Simulation summary

Crystal & Symmetry & Theory & Volumetric cohesive energy from auxiliary-field quantum Monte Carlo [eV/Å³] \\
\hline
CuAl2PN4 & Pmn21 & derived from r2SCAN and from AFQMC on cohesion (with the RPA's size correction) & 0.521 \\